Simulation summary

r²SCAN+rVV10 run on CoPt(101) on CoSn2(110) finished: work of separation = 2.74 J/m², shortest distance across = 2.59 Å, contact potential = 0.64 eV
r²SCAN+rVV10 run on InSiTe3(0001) on Ba2OTe(001) finished: work of separation = 0.334 J/m², shortest distance across = 3.77 Å, interface dipole = 0.541 eV
r²SCAN+rVV10 run on Ti(10-11) on NbIr3(100) finished: work of separation = 6.79 J/m², shortest distance across = 2.45 Å, contact potential = -0.86 eV
r²SCAN+rVV10 run on I41md TaP(101) on C2/m CuAl(10-1) finished: work of separation = 2.65 J/m², shortest distance across = 2.24 Å, contact potential = 0.24 eV